DFT results

r²SCAN+rVV10 predicts that KGeICl2 (P2_1/m, no. 11) has an occupied I 5p band center relative to the valence band maximum of -1.43 eV, a number of 3p electrons per chlorine atom in filled states of 5.5 and an occupied Cl 3p band center relative to the valence band maximum of -2.82 eV.
r²SCAN+rVV10 predicts that K2LiAsI6 (R-3, no. 148) has an occupied I 5p band center relative to the valence band maximum of -1.27 eV.
DFT-r2SCAN predicts that Ac2H2TeS (P-3m1, no. 164) has an occupied Te 5s band center relative to the valence band maximum of -9.42 eV, a number of 5p electrons per tellurium atom in filled states of 4.4, an occupied Te 5p band center relative to the valence band maximum of -1.01 eV, a number of 3p electrons per sulfur atom in filled states of 4.6 and an occupied S 3p band center relative to the valence band maximum of -2.00 eV.
r²SCAN+rVV10 predicts that Fr3NbTeS3 (R3m, no. 160) has an occupied S 3p band center relative to the valence band maximum of -1.34 eV.
r²SCAN+U predicts that Rb2PuHCl6 (P-1, no. 2) has an occupied H 1s band center relative to the valence band maximum of -6.90 eV, a number of 3p electrons per chlorine atom in filled states of 5.5 and an occupied Cl 3p band center relative to the valence band maximum of -2.60 eV.
r²SCAN+rVV10 gives RbTl2InBr4 (P2/m) an occupied In 5s band center relative to the valence band maximum of -2.74 eV, a number of 5p electrons per indium atom in filled states of 0.8, a number of 4p electrons per bromine atom in filled states of 5.5 and an occupied Br 4p band center relative to the valence band maximum of -2.46 eV.
r²SCAN+rVV10 predicts that RbYZnSe3 (Cmcm) has an occupied Se 4p band center relative to the valence band maximum of -1.78 eV.
r²SCAN+rVV10 gives Tl2PtBrCl5 (I4mm, no. 107) an occupied Br 4p band center relative to the valence band maximum of -1.71 eV, a number of 3p electrons per chlorine atom in filled states of 5.3 and an occupied Cl 3p band center relative to the valence band maximum of -2.07 eV.
DFT-r2SCAN gives Bi2MgMnS4Br2 (C2/m) an occupied S 3p band center relative to the valence band maximum of -2.88 eV, a number of 4p electrons per bromine atom in filled states of 5.7 and an occupied Br 4p band center relative to the valence band maximum of -2.80 eV.
DFT-r2SCAN predicts that Rb2Cu2ThS4 (C2/m) has an occupied Th 5f band center relative to the valence band maximum of -2.09 eV, a number of 3p electrons per sulfur atom in filled states of 4.9 and an occupied S 3p band center relative to the valence band maximum of -3.23 eV.
r²SCAN+U+rVV10 predicts that InCrBr6 (C2) has an occupied Br 4p band center relative to the valence band maximum of -1.68 eV.
r²SCAN+rVV10 gives CsNa2Sn2Cl7 (Imm2) an occupied Cl 3p band center relative to the valence band maximum of -3.59 eV.
DFT-r2SCAN predicts that RbGd2CuS4 (Cmcm, no. 63) has an occupied Cu 3d band center relative to the valence band maximum of -1.74 eV, a number of 3p electrons per sulfur atom in filled states of 4.8 and an occupied S 3p band center relative to the valence band maximum of -2.82 eV.
r²SCAN+rVV10 predicts that PdPaI6 (C2/m, no. 12) has an occupied I 5p band center relative to the valence band maximum of -2.67 eV.
r²SCAN+rVV10 predicts that KTl2I3 (Immm, no. 71) has an occupied I 5p band center relative to the valence band maximum of -1.51 eV.
r²SCAN+rVV10 predicts that CdAl2Te3Se (P1, no. 1) has an occupied Te 5p band center relative to the valence band maximum of -1.91 eV, a number of 4p electrons per selenium atom in filled states of 4.7 and an occupied Se 4p band center relative to the valence band maximum of -2.54 eV.